Simulation summary

WPO5 (P4/nmm, No. 129) | MACE-MPA-0 (machine-learned potential) | lowest Γ-point phonon frequency excluding acoustic modes (imaginary reported as negative) -59.52 1/cm